DFT results

GGA-PBEsol predicts that WNb2Si4Ge2 in C2, no. 5 has a unit-cell volume (Z = 2) of 261.0 Å³.

BEEF-vdW gives InAgLaMg in F-43m, no. 216 a unit cell volume (Z = 4) of 412.9 Å³ and a volume per atom of 25.80 Å³.

GGA-PBEsol predicts that In3GaP2Sb2 in Fmm2 has a unit cell volume (32 atoms) of 904.3 Å³.

r2SCAN meta-GGA gives SnKAs in P6_3mc, no. 186 a conventional cell volume of 189.8 Å³ and a number of formula units Z of 2.

HSE06 hybrid DFT predicts that Ti2O7S in P6_222, no. 180 has a cell volume of 411.0 Å³ and a number of formula units Z of 3.

GGA-PBEsol predicts that Ru6MoCr in P-6m2, no. 187 has a volume of the unit cell (Z = 1) of 106.8 Å³.

r2SCAN meta-GGA gives HCl (hydrogen chloride) in P6_3mc, no. 186 a unit cell volume of 83.86 Å³ and a number of formula units Z of 2.

r2SCAN meta-GGA predicts that Fe2Sr3O5 in Immm, no. 71 has a unit cell volume of 287.2 Å³ and a number of atoms in the cell of 20.